First-principles data

[GGA-PBEsol] ScPb3Se4 (Pm-3m): volume = 26.6 Å³ per atom
[r2SCAN+rVV10] AlB2-type BaGa2: spin polarization P of the electric current (P < 0 for minority spin) = 0.0 %, root-mean-square band velocity at EF = 3.81 10⁵ m/s, smallest principal plasma frequency = 1.78 eV, resistivity × mean free path (ρλ) = 25.4 10⁻¹⁶ Ω m², ρλ along the best axis = 19.6 10⁻¹⁶ Ω m², resistivity × electron MFP, worst axis = 62.3 10⁻¹⁶ Ω m²
[PET-OMat-S (machine-learned potential)] ordered PdGe0.5Si0.5 (P4/mmm): lowest zone-center optical phonon frequency (negative if imaginary) = 54.66 1/cm
[r²SCAN] Mn6SiBC2 (C2/m): net magnetic moment μ = 1.47 Bohr magnetons per atom
[GGA-PBE] LaBiTe3 (R3m): mass density = 6.27 g/cm³, ΔE vs. competing phases = 73 meV per atom, cohesive energy of the solid = 3.65 eV atom⁻¹
[HSE] CsTlBaTe3 (Cmcm): calculated min. direct gap = 0.98 eV
[r2SCAN, from the optical spectrum] PbZn17Sn2S17 (P3m1), wavelength: 555, thickness: 200: plasma frequency ωp of the free electrons = 2.23 eV
[r2SCAN+U+rVV10] W2Cl7 (P42/mmc): volume = 27.2 Å³ per atom
[r²SCAN] Cm2Zr3O9 (P1): E_f = -3.63 eV atom⁻¹
[r²SCAN] Ta2Nb3 (I4/mmm): E_f = 0.00 eV atom⁻¹
[HSE] PbHgO2 (R-3m): calculated min. direct gap = 2.69 eV
[r2SCAN+rVV10] MnIBr (P3m1): net magnetic moment μ = 0.00 Bohr magnetons per atom
[HSE] ordered TlI0.75Br0.25 (Im-3m): calculated min. direct gap = 2.24 eV
[GGA-PBE] Hf2TaB2C2 (Immm): mass density = 12.41 g/cm³, cohesive energy of the solid = 7.35 eV atom⁻¹, DOS at the Fermi level = 0.36 per eV per atom
[r2SCAN, for one domain at 0 K] NaAlSiS4 (I222): magnitude of the longitudinal piezoelectric coefficient d33 along c = 0.0 pC/N
[r2SCAN+rVV10] Cs2AgTaSe4 (Imm2): mass density = 5.27 g/cm³, cohesive energy of the solid = 4.10 eV atom⁻¹